Simulation summary

C₆ON₂S₄F (Cmc2₁) | r2SCAN+rVV10 | mean atoms-in-molecules (AIM) basin volume for C: 7.8 Å³ | mean atoms-in-molecules (AIM) basin volume for O: 16.1 Å³ | mean atoms-in-molecules (AIM) basin volume for N: 14.6 Å³ | mean atoms-in-molecules (AIM) basin volume for S: 21.5 Å³ | mean atoms-in-molecules (AIM) basin volume for F: 13.8 Å³
Ba2Hg(BO3)2 (Pbca) | r2SCAN0 | calculated lowest direct bandgap: 5.41 eV | mass density: 5.14 g/cm^3 | E_compound − E_competing phases: 31 meV atom⁻¹
Y₂MgGeC (P4/mmm) | r²SCAN | resistivity × MFP, worst axis: 96.0 ×10⁻¹⁶ Ω m²
Mg(0001)/CoPt(101) stack | r2SCAN+rVV10 | work of separation: 3.00 J/m^2 | shortest film–substrate distance: 2.49 Å | Φ(Mg) − Φ(CoPt): -1.28 eV
Cu(SO4)2 (C2/m) | r2SCAN+rVV10 shifted to the HSE06 gap | refractive index (589 nm, 46° from c): 0.12 | RI at 589 nm (along b): 1.83 | refractive index at 589 nm for light polarized at 40° to a: 4.72
K₂TlUBr₆ (C2/m) | r2SCAN+U | valence band edge splitting ΔEv between spin channels: 2.00 eV | spin splitting between the conduction band edges: 0.31 eV
SrRhCu₂ (R3m) | r²SCAN | mean net atomic charge of Sr from Bader analysis: 1.37 e | mean net atomic charge of Rh from Bader analysis: -0.90 e | mean net atomic charge of Cu from Bader analysis: -0.24 e
SrCaMnTiO₆ (P2₁) | r2SCAN+U | Mn 3d orbital occupancy per atom: 4.8 | occupied Mn 3d band center relative to the valence band maximum: -3.94 eV | Ti 3d orbital occupancy per atom: 2.0 | occupied Ti 3d band center relative to the valence band maximum: -3.30 eV | O 2p orbital occupancy per atom: 5.1 | occupied O 2p band center relative to the valence band maximum: -2.26 eV
Sc2S3 (C2/m), interstitial H | HSE | (+/0) CTL above the VBM: 1.90 eV | (+/0) CTL below the CBM: 0.01 eV
Ni7AlSb2As2 (I4/mmm) | r²SCAN | plasma frequency: 4.22 eV | rms Fermi velocity ⟨v_F²⟩^(1/2): 5.76 ×10⁵ m/s | figure of merit ρ0λ: 17.3 ×10⁻¹⁶ Ω m² | minimum plasma energy ħω_p: 2.01 eV | highest plasma frequency ωp in any direction: 4.97 eV | ρ0λ along the best axis: 12.8 ×10⁻¹⁶ Ω m²
Ac2Hg3O6 (C2/m) | r²SCAN | EFG Vzz (Ac): 11.6 ×10²¹ V/m² | ηQ(Ac): 0.55
CaRuAl₂ (P4/mmm) | HSE12+SOC | density of states within about 0.2 eV of the Fermi energy: 0.266 states/eV per atom | average electron speed at the Fermi level: 6.837 10⁵ m/s